CaMg2BiAs (P3m1, no. 156) / PET-OMAD-S (machine-learned potential) / lowest ω_opt(Γ) (< 0 if imaginary): 81.56 1/cm / average linear CTE at 300 K: 17.44 10⁻⁶/K / α⊥c(300 K): 14.46 10⁻⁶/K / c-axis coefficient of thermal expansion (CTE) at 300 K: 23.40 10⁻⁶/K / Grüneisen γ(300 K): 1.443 / constant-pressure heat capacity at 300 K: 120.80 J/(mol K)
Ba3Mg4Si4 (Immm, no. 71) / r2SCAN meta-GGA / formation energy relative to the convex hull: 61 meV/atom / cohesive energy per atom: 3.26 eV per atom / Fermi-level density of states: 0.07 per eV per atom / Sommerfeld parameter γ from the bare DOS at EF: 1.8 mJ/(mol K²) / mass per unit volume: 3.61 g/cc
A15 trichromium silicide (Cr3Si), (001) in-plane biaxial strain of -1.2% / PBEsol+DMFT / Sommerfeld coefficient: 7.740 mJ/(mol K²)
FeCo2GaC (P4/mmm, no. 123) / PBEsol+DMFT / Sommerfeld coefficient: 28.440 mJ/(mol K²)
Ge2MoN4 (P6_3/mmc, no. 194) / PET-MAD, harmonic, at constant volume, on a structure that the potential relaxed and DFT didn't / MLIP harmonic CV(298 K): 116.9 J/(mol K)
PtZnSi (Pnma, no. 62) / r2SCAN meta-GGA / formation energy relative to the convex hull: 0.0 meV/atom / cohesive energy per atom: 4.46 eV per atom / Fermi-level density of states: 0.29 per eV per atom / Sommerfeld parameter γ from the bare DOS at EF: 2.04 mJ/(mol K²) / mass per unit volume: 10.11 g/cc / heat of formation with spin-orbit effects included: -0.512 eV per atom
LaAu4Sn12 (Im-3) / r2SCAN meta-GGA / formation energy relative to the convex hull: 22 meV/atom / cohesive energy per atom: 3.55 eV per atom / Fermi-level density of states: 0.31 per eV per atom / Sommerfeld parameter γ from the bare DOS at EF: 12.4 mJ/(mol K²) / mass per unit volume: 8.81 g/cc / heat of formation with spin-orbit effects included: -0.224 eV per atom
Fe3Co5 (C2) / r2SCAN meta-GGA / formation energy relative to the convex hull: 33 meV/atom / cohesive energy per atom: 4.84 eV per atom / Fermi-level density of states: 0.57 per eV per atom / Sommerfeld parameter γ from the bare DOS at EF: 10.64 mJ/(mol K²) / mass per unit volume: 8.49 g/cc
InAlBSb3 (Cm, no. 8) / DFT (PBEsol) / lowest ω_opt(Γ) (< 0 if imaginary): 40.67 1/cm / average linear CTE at 300 K: 4.236 10⁻⁶/K / Grüneisen γ(300 K): 0.540 / constant-pressure heat capacity at 300 K: 134.46 J/(mol K) / entropy S at T = 298.15 K: 202.68 J/(mol K)
CePtGe (Pmmn, no. 59) / r2SCAN meta-GGA / formation energy relative to the convex hull: 0.0 meV/atom / cohesive energy per atom: 5.68 eV per atom / Fermi-level density of states: 0.78 per eV per atom / Sommerfeld parameter γ from the bare DOS at EF: 5.55 mJ/(mol K²) / mass per unit volume: 10.82 g/cc / heat of formation with spin-orbit effects included: -1.158 eV per atom
ErCr4Al8 (I4/mmm) / r2SCAN meta-GGA / formation energy relative to the convex hull: 0.0 meV/atom / Fermi-level density of states: 0.29 per eV per atom / Sommerfeld parameter γ from the bare DOS at EF: 8.8 mJ/(mol K²) / mass per unit volume: 4.69 g/cc / total magnetization excluding 4f moments: 0.00 μB per formula unit
UPu6O12 (R-3) / r2SCAN meta-GGA / formation energy relative to the convex hull: 0.0 meV/atom / cohesive energy per atom: 6.68 eV per atom / Fermi-level density of states: 0.90 per eV per atom / Sommerfeld parameter γ from the bare DOS at EF: 40.3 mJ/(mol K²) / mass per unit volume: 10.87 g/cc / heat of formation with spin-orbit effects included: -3.564 eV per atom
CoAlO3 (R3c, no. 161) / first-order quasi-harmonic phonons in HSE06 (with r2SCAN's k-mesh correction) / average linear thermal expansion coefficient at 300 K (HSE06): 4.8 10⁻⁶/K / HSE06 average coefficient of linear thermal expansion between 300 and 1000 K: 6.8 10⁻⁶/K / HSE06 Grüneisen parameter γ at 300 K: 1.21 / rate of pressure rise with temperature at constant volume (HSE06, 300 K): 3.77 MPa/K / Reuss bulk modulus BR at 300 K (HSE06): 259.1 GPa / isobaric molar heat capacity at 300 K using the HSE06 hybrid functional: 80.0 J/(mol K)
Pt5PdCu6 (P2/m), (001) surface, 13.0 Å film / PBEsol+DMFT / Sommerfeld coefficient: 24.98 mJ/(mol K²)
AuSb3S (P2_1/m, no. 11) / r2SCAN+rVV10 / formation energy relative to the convex hull: 109 meV/atom / cohesive energy per atom: 3.09 eV per atom / Fermi-level density of states: 0.16 per eV per atom / Sommerfeld parameter γ from the bare DOS at EF: 1.90 mJ/(mol K²) / mass per unit volume: 7.89 g/cc / heat of formation with spin-orbit effects included: -0.041 eV per atom
NiCo2Te4 (C2/m, no. 12) / r2SCAN meta-GGA / formation energy relative to the convex hull: 59 meV/atom / cohesive energy per atom: 3.43 eV per atom / Fermi-level density of states: 0.36 per eV per atom / Sommerfeld parameter γ from the bare DOS at EF: 6.02 mJ/(mol K²) / mass per unit volume: 8.09 g/cc / heat of formation with spin-orbit effects included: -0.114 eV per atom